[r2SCAN+U] NiSO4 [Cmcm]: splitting between the top valence band and the next same-spin band = 0.23 eV
[PBEsol+DMFT] TiGe [P-6m2], on the lattice of SnGe: largest lasting magnetic moment of any d shell in the paramagnetic regime = 0.542 μB, largest instantaneous d-shell magnetic moment = 1.679 μB, quasiparticle mass enhancement factor m*/m_b = 1.406
[hybrid DFT (HSE06)] MgCd2HgSe4 [I-42m], -1.2% biaxial strain in the (001) plane: cell parameter a = 6.022 Å, c = 12.43 Å, ρ_calc = 5.638 g/cm^3, average nearest-neighbor distance = 2.605 Å, min. Cd–1NN distance = 2.651 Å, d_max from Cd to its first coordination shell = 2.651 Å
[r2SCAN with spin–orbit coupling] C2H7BF4N4O [P21/c]: SOC-induced valence-band spin splitting = 0.00 meV, VB spin-splitting coefficient α = 0.00 eV Å, CB spin splitting = 0.00 meV, spin-splitting parameter α of the conduction band = 0.00 eV Å
[DFT (r2SCAN)] Sm6OsO12 [R-3], (21-31) surface plane: specific surface energy = 0.95 J m-2
[DFT (r2SCAN)] Sc2Ni3Be [P63/mmc], (0001) surface plane, no spin: specific surface energy = 1.95 J m-2
[HSE06, on the structure from r2SCAN+rVV10] BaB2Se6 [Cmce]: high-frequency dielectric constant (HSE06) = 5.63
[r2SCAN with spin–orbit coupling] ScAuSi [P-6m2] (remark: The undoped crystal's own electrons and holes change the coefficient by 10 μV/K or more up to 10²⁰ per cm³ at 300 K, up to 10²⁰ at 600 K and up to 10²⁰ at 900 K, and the second set's often at heavier doping and lower temperature too. Those values, of which some even have their sign reversed, hang on the overlap, and on giving electrons and holes the same relaxation time. r2SCAN can close a real gap. HSE06 gives these bands no gap): thermoelectric power of the undoped crystal at 300 K = -3 μV K⁻¹, thermoelectric power of the undoped crystal at 600 K = 0 μV K⁻¹, thermoelectric power of the undoped crystal at 900 K = 10 μV K⁻¹
[DFT (r2SCAN)] BaCa2MgSi2O8 [P-3m1]: electron effective mass in the ab plane = 0.41 m0, effective electron mass in the c direction = 0.59 m0
[DFT-PBEsol] ordered Ta0.75Nb0.25NO [P1]: mean high-frequency relative permittivity = 9.325, direction-averaged n(0) = 3.054
[DFT (r2SCAN)] Lu2CoGe6 [Amm2]: modulus of elasticity in shear = 58 GPa, Young modulus = 143 GPa
[DFT (r2SCAN)] A15 Ti3Ir, (100) surface plane, top layer half a plane of Ti2Ir, then Ti: mean in-plane tensile surface stress = 1.3 N/m
[r2SCAN+rVV10] (NH4)2Cu2P6O18·8H2O [P-1]: energy above hull (E_hull) = 20 meV atom⁻¹, E_coh per atom = 4.26 eV per atom, ρ_calc = 2.39 g/cm^3
[r2SCAN+rVV10] Cmce Ga(001) on P21/m HfSe3(001): closest atomic contact across the interface = 2.63 Å, interface dipole = -0.858 eV
[r2SCAN+rVV10] alpha-Y2TiO5: bulk elastic modulus = 151 GPa
[DFT (r2SCAN)] VIr2Zn [P4/mmm]: V 3d projected DOS at the Fermi level (states/eV per V atom) = 0.93, Ir 5d projected DOS at the Fermi level (states/eV per Ir atom) = 0.45, Zn 3d projected DOS at the Fermi level (states/eV per Zn atom) = 0.014
[DFT (r2SCAN)] ZrGeO4 [P4/nbm], +2% biaxial strain in the (001) plane, other dimensions held: energy difference ΔE with respect to the unstrained lattice = 13.31 meV atom⁻¹, average in-plane stress (tensile positive) = 9.876 GPa
[PET-OMat-S (machine-learned potential)] TaCoRh [C2/m], -1.5% biaxial strain in the (001) plane: volume per atom = 13.8 Å³/atom
[DFT (r2SCAN)] Ir1−xCox (x = 0.254) [Fm-3m], configurationally random alloy: average magnitude of the local Ir spin moment (atomic spheres) = 0.13 μB, average magnitude of the local Co spin moment (atomic spheres) = 1.98 μB
[DFT (r2SCAN)] Pt2AgGe4 [C2/m]: Pt 5d orbital occupancy per atom = 8.9, barycentre of the filled part of the Pt 5d band referenced to the Fermi energy = -4.37 eV, Ag 4d orbital occupancy per atom = 9.8, barycentre of the filled part of the Ag 4d band referenced to the Fermi energy = -4.90 eV, Ge 4s orbital occupancy per atom = 1.6, barycentre of the filled part of the Ge 4s band referenced to the Fermi energy = -8.60 eV
[DFT (r2SCAN)] PbZr(BO3)2 [R-3c]: energy above hull (E_hull) = 10 meV atom⁻¹, E_coh per atom = 6.49 eV per atom, ρ_calc = 5.55 g/cm^3, formation energy with SOC = -2.664 eV per atom
[DFT (r2SCAN)] SrRuO3 [I4/mcm], neutral vacancy on the oxygen sublattice, site 4a at 0 0 0.25, O-rich: E_form = 3.67 eV
[r2SCAN+rVV10 shifted to the HSE06 gap] KZn2PuCl8 [R-3]: static index of refraction (electronic only) = 1.69, high-frequency dielectric constant ε_∞ = 2.85, index of refraction n for 589 nm light = 1.71, long-wavelength birefringence = 0.018, Δn at 589 nm = 0.019, Abbe's number = 52
[r2SCAN+rVV10] I [Immm]: luminous transmittance of a 10 nm thick film = 84 %, spectral width of the indefinite-permittivity range = 4.84 eV, average interband ε₂ between 800 and 2500 nm = 0.86
[r2SCAN+rVV10] Cs2PbICl3 [I4mm]: average volume of cesium atoms by Bader partitioning = 41.3 Å³, average volume of lead atoms by Bader partitioning = 23.1 Å³, average volume of iodine atoms by Bader partitioning = 59.2 Å³, average volume of chlorine atoms by Bader partitioning = 36.1 Å³
[DFT (r2SCAN)] YbCu2 [Imma]: averaged Yb self-IFC = 84 N/m, averaged Cu self-IFC = 76 N/m
[hybrid DFT (HSE06)] Ba4MnAs4 [P42/nmc]: calculated energy gap for one spin direction = 1.50 eV
[DFT (r2SCAN)] Sr2GaAlS5 [Cmc21]: hole mass along the a-axis = 0.51 m0, m_h* (∥ c) = 2.0 m0, hole mass along the b-axis = 3.1 m0
[PET-OMat-S (machine-learned potential)] Ag4Zn2Al [Cmmm]: formation enthalpy = -0.02 eV per atom
[DFT (r2SCAN)] chalcopyrite MgSiAs2 [I-42d], +3.6% shear strain between [001] and [100]: lowest q = 0 optical phonon frequency ν_opt (minus sign if imaginary) = 85.79 cm^-1, mean high-frequency relative permittivity = 8.732, direction-averaged n(0) = 2.955
[r2SCAN+rVV10 with HSE06 band edges] haidingerite (CaHAsO4·H2O), hydrogen self-interstitial, in the growth that favours it most: formation energy (E_F = E_g/2) = 0.35 eV
[DFT (r2SCAN)] Ti3NiRhIrGa3 [P-6]: spectral reflectance R(λ) at 450 nm = 56 %, spectral reflectance R(λ) at 550 nm = 54 %, spectral reflectance R(λ) at 633 nm = 55 %, spectral reflectance R(λ) at 650 nm = 55 %